DFT results

crystal, symmetry, method, result
Hg3Ta4O12, R3, r2SCAN meta-GGA, conventional cell volume (hexagonal axes) 897.8 Å³; number of formula units Z 3
Sc₂InN₃, #164, r2SCAN meta-GGA, volume of the unit cell (Z = 1) 70.76 Å³; volume per atom 11.79 Å³
Ba₂Ag(PO₄)₂, #12, r2SCAN meta-GGA, cell volume V 433.9 Å³; number of atoms in the cell 26; volume per atom 16.69 Å³
GeBi2Se2Te2, R-3m, mBEEF, volume of the conventional unit cell (hexagonal axes) 578.4 Å³; number of formula units Z 3; volume per atom 27.54 Å³
Cs2S, Fm-3m, DFT-LDA, volume of the unit cell (Z = 4) 483.5 Å³; volume per atom 40.30 Å³
Cr3Si-type Zr₃Hg, -, DFT (PBEsol), conventional cell volume (8 atoms) 168.0 Å³; volume per atom 21.00 Å³
fcc Zr, -, DFT (PBE), unit-cell volume (4 atoms) 93.11 Å³
Li3Mn8O16, P-4m2, PBE+U, unit cell volume 293.2 Å³; number of atoms in the cell 27